DFT results

| crystal | space group | theory | remark | result |
|---|---|---|---|---|
| BaNa9 | P-6m2 | PBE | - | unit-cell volume 400.1 Å³; number of formula units Z 1 |
| Gd2BeSi3 | Fmmm | r2SCAN | - | unit cell volume 879.8 Å³; number of formula units Z 8 |
| iron palladium (FePd) | R-3m | PBE | - | volume of the conventional unit cell (hexagonal axes, Z = 3) 83.41 Å³ |
| Li3AlP2 | Cmce | r²SCANh | - | conventional cell volume (Z = 8) 780.0 Å³ |
| calcite-type scandium borate | - | PET-MAD-S 1.6 (machine-learned potential) | - | volume of the conventional unit cell (hexagonal axes, 30 atoms) 300.7 Å³ |
| Rb2PbSnGeSe4 | Cm | r2SCAN | - | unit cell volume (Z = 2) 565.6 Å³ |
| galena (lead sulfide) | Fm-3m | r2SCAN | - | volume of the conventional unit cell 213.7 Å³; number of atoms in the cell 8 |
| ZrIBr2 | C2 | r²SCAN+rVV10 | - | volume of the unit cell (Z = 4) 526.7 Å³ |
| SbVO4 | P21/c | SevenNet-0 (machine-learned potential) | not the ground state | unit-cell volume 138.2 Å³; number of formula units Z 2; volume per atom 11.52 Å³ |
| Sc3Zr3MnSb2 | P-62m | r2SCAN | - | unit-cell volume 197.2 Å³; number of atoms in the cell 9; volume per atom 21.91 Å³ |
| cubic cesium lead fluoride | - | PBE+D3(BJ) | - | unit cell volume (5 atoms) 117.0 Å³ |
| Gd4RhIn | F-43m | r2SCAN | - | conventional cell volume (Z = 16) 2607 Å³ |
| FeSi3 | Pbam | r2SCAN | - | volume of the unit cell (Z = 4) 212.5 Å³ |
| Mg3LuSc2 | P-3m1 | PET-OMAD-S (machine-learned potential) | - | cell volume 140.1 Å³; number of atoms in the cell 6 |
| AgCuSn2 | P4/mmm | PET-MAD-S 1.6 (machine-learned potential) | - | unit-cell volume (Z = 1) 80.14 Å³; volume per atom 20.03 Å³ |
| Mg2Cd3Se5 | R-3m | SevenNet-l3i5 (machine-learned potential) | - | volume of the conventional unit cell (hexagonal axes) 680.8 Å³; number of atoms in the cell 30 |
| CaMoO4 | I41/amd | r2SCAN | - | cell volume V 357.4 Å³; number of formula units Z 4 |
| CsAu2P | R-3m | r²SCAN+rVV10 | - | cell volume (hexagonal axes, 24 atoms) 805.2 Å³ |
| BaCd2AgZn | I4mm | r²SCAN+D3(BJ)+SOC | - | cell volume V 249.1 Å³; number of atoms in the cell 10; volume per atom 24.91 Å³ |
| Rh2NiInB | P4/mmm | r²SCAN+rVV10 | - | unit cell volume (Z = 1) 64.99 Å³; volume per atom 13.00 Å³ |
| La4Ni3Ge | Pmm2 | r2SCAN | - | unit cell volume 189.0 Å³; number of atoms in the cell 8 |
| SrAl2As2O7 | R32 | r2SCAN | - | conventional cell volume (hexagonal axes, 36 atoms) 553.3 Å³ |
| LaTeF | R-3m | SevenNet-0 (machine-learned potential) | - | unit cell volume (hexagonal axes) 512.5 Å³; number of atoms in the cell 18 |
| Li2YSc6ZrV2N11 | Pm | r2SCAN | - | cell volume V 501.4 Å³; number of formula units Z 2 |
| Sr2CuSiI | P63/mmc | r²SCAN+rVV10 | - | cell volume (Z = 2) 284.2 Å³ |
| Li4GeS4 | Pnma | MS2 | - | cell volume V (Z = 4) 659.5 Å³; volume per atom 18.32 Å³ |
| MgTa2C | P63/mmc | revTPSS | - | volume of the unit cell (Z = 2) 124.1 Å³ |
| Ru2Rh | P63/mmc | r²SCAN+SOC | - | unit cell volume (6 atoms) 81.50 Å³ |
| Ba2AgSb | Fm-3m | PBEsol | - | volume of the unit cell 544.8 Å³; number of formula units Z 4 |
| RhSbO4 | P21/c | PBEsol | - | unit cell volume 133.4 Å³; number of atoms in the cell 12 |
| HfSi2C3 | P63mc | TPSS | - | volume of the unit cell (Z = 2) 146.1 Å³ |
| YbHg3 | P63/mmc | r2SCAN | - | cell volume 191.5 Å³; number of atoms in the cell 8 |